First-principles data

r²SCAN run on intermetallic MnGa [R-3m], (11-20) surface (remark: on (11−20), N next to Mn, H to Ga and Mn) finished: adsorption energy ΔE_ads of NH₃ dissociated into neighboring fragments, calculated with r2SCAN = -1.04 eV